Calculated properties

- Sr4Sb2O (space group I4mm): r²SCANh magnetic moment 0.00 μB/formula unit
- TiFeAs (space group Pnma): PBE magnetic moment 0.00 μB/formula unit